DFT results

compound, symmetry, method, remark, result
Mo3Se4Te2, P3m1, rev-vdW-DF2, -, unit-cell volume 205.8 Å³; number of atoms in the cell 9
CHf2Mg, R3m, r²SCAN+rVV10, -, "unit-cell volume (hexagonal axes, Z = 3) 217.0 Å³; volume per atom 18.08 Å³"
disodium oxide, Fm-3m, r²SCAN, -, conventional cell volume (12 atoms) 165.5 Å³
O2Sc4Sn3Y2, I4/mmm, GGA-PBEsol, -, unit-cell volume (22 atoms) 450.7 Å³
Li2PbGeS3Se, Cm, r²SCAN, -, volume of the conventional unit cell (16 atoms) 347.7 Å³
O6PbTaTi, P-31c, r²SCAN, -, volume of the conventional unit cell (18 atoms) 230.9 Å³
sulphur, P3221, LDA, doubtful: it relaxed to a cell whose proportions differ from the given one's by over 8%, unit cell volume 191.4 Å³; number of atoms in the cell 9
LiCaRu2P2, P4mm, r²SCAN, -, unit cell volume 101.8 Å³; number of atoms in the cell 6
NaFeAs2O7, C2, r²SCAN+U, -, unit cell volume 270.4 Å³; number of formula units Z 2
Mn3F8, P2, r²SCAN+U, -, cell volume V 143.3 Å³; number of atoms in the cell 11
ZrTiMo2Si8, Pm, PET-OMAD-S (machine-learned potential), -, cell volume V (12 atoms) 172.6 Å³
Mg2SeTe, P3m1, r²SCAN, -, volume of the unit cell 119.2 Å³; number of formula units Z 1
ordered TiPdZnIn0.5Al0.5, P-4m2, HSE, -, cell volume V 125.5 Å³; number of atoms in the cell 8
Be15Ge15In2N32, P1, GGA-PBEsol, -, unit cell volume 610.6 Å³; number of formula units Z 1
Rb2CaBr4, I4/mmm, r²SCAN+rVV10, -, volume of the unit cell 533.0 Å³; number of formula units Z 2
AuPSr2, R3m, N12, -, "volume of the unit cell (hexagonal axes, Z = 3) 370.9 Å³"